First-principles data

Q: What does DFT (r2SCAN) give for Mg1 O6 Sn1 Te1 (P-31c, trigonal)?
A: The mean Bader charge (Mg) is 1.79 e, the mean Bader charge (Sn) is 2.57 e, the mean Bader charge (Te) is 3.42 e and the mean Bader charge (O) is -1.30 e.

Q: What does DFT (r2SCAN) give for Ca2 Ni6 P3 (P-62m, hexagonal)?
A: The mean Bader charge (Ca) is 1.37 e, the mean Bader charge (Ni) is -0.06 e and the mean Bader charge (P) is -0.79 e.

Task: estimate the DFT (r2SCAN) result for Cu3 Mg2 Sc3 (Immm, orthorhombic).
Answer: mean Bader charge (Sc) 1.44 e, mean Bader charge (Mg) 0.54 e and mean Bader charge (Cu) -1.80 e

Task: estimate the r²SCAN+rVV10 result for Au1 Nb2 S6 (C2/m, monoclinic).
Answer: mean Bader charge (Au) 0.23 e, mean Bader charge (Nb) 1.92 e and mean Bader charge (S) -0.68 e

Q: What does r²SCAN+rVV10 give for Y4Rh3Bi8 (P-4m2)?
A: The mean Bader charge (Y) is 1.67 e, the mean Bader charge (Rh) is -0.93 e and the mean Bader charge (Bi) is -0.49 e.

Task: estimate the DFT (r2SCAN) result for Ge2 Li1 Pt1 Y1 (I-4m2, tetragonal).
Answer: mean Bader charge (Li) 0.85 e, mean Bader charge (Y) 1.72 e, mean Bader charge (Pt) -1.29 e and mean Bader charge (Ge) -0.64 e

Q: What does r²SCAN+U give for Ni1 O4 S1 (Cmcm, orthorhombic)?
A: The mean Bader charge (Ni) is 1.46 e, the mean Bader charge (S) is 4.10 e and the mean Bader charge (O) is -1.39 e.

Task: estimate the r²SCAN+rVV10 result for C16H28Co2N2O22P4 (P-1).
Answer: mean Bader charge (N) -1.36 e, mean Bader charge (H) 0.40 e, mean Bader charge (Co) 1.46 e, mean Bader charge (C) 0.28 e, mean Bader charge (P) 3.62 e and mean Bader charge (O) -1.38 e

Q: What does r²SCAN+rVV10 give for Ba2Ni2Rh (R-3m)?
A: The mean Bader charge (Ba) is 0.82 e, the mean Bader charge (Ni) is -0.36 e and the mean Bader charge (Rh) is -0.80 e.

Q: What does DFT (r2SCAN) give for ZrIr7 (Fm-3m)?
A: The mean Bader charge (Zr) is 1.84 e and the mean Bader charge (Ir) is -0.26 e.

Task: estimate the DFT (r2SCAN) result for Pt3 Rh1 Ti4 (Pm, monoclinic).
Answer: mean Bader charge (Ti) 1.54 e, mean Bader charge (Rh) -1.27 e and mean Bader charge (Pt) -1.63 e

Q: What does r²SCAN+U give for Cs5PuO6 (C2/m)?
A: The mean Bader charge (Cs) is 0.83 e, the mean Bader charge (Pu) is 2.70 e and the mean Bader charge (O) is -1.14 e.